{"formula": "ordered Cs0.5Na0.5F", "sg": "P4/mmm, No. 123", "xc": "PBE", "remark": "doubtful: the cell and its end members may not have kept one structure", "ΔH_mix relative to CsF (Fm-3m) and NaF (Fm-3m) [meV atom⁻¹]": 219.0}